Calculated properties

| formula | symmetry | case | theory | μ_n at 300 K from AMSET [cm²/Vs] | electron mobility μ_e at 300 K along the second-highest-mobility axis (AMSET) [cm²/Vs] | fraction of electron scattering due to polar phonons in the pure crystal at 300 K [%] | polar optical phonon scattering rate of electrons in the pure crystal at 300 K [per ps] | μ_e (n = 10¹⁹ cm⁻³, 300 K, AMSET) [cm²/Vs] | σ (AMSET, n_e = 10¹⁹ cm⁻³, T = 300 K) [S/cm] |
|---|---|---|---|---|---|---|---|---|---|
| GaSnSbO6 | P42nm | temperature: 300, bands: hse06, carriers: electrons, doping: 19 | AMSET (r²SCAN's bands fitted to HSE06's, with spin-orbit coupling) | 288 | 264 | 94 | 22.8 | 177 | 284 |
| In4S3 | Pnnm | temperature: 300, bands: hse06, carriers: electrons, doping: 19 | AMSET without the carriers' screening of phonons (r²SCAN's bands fitted to HSE06's, with spin-orbit coupling) | 100 | 103 | 99 | 70.0 | 92 | 147 |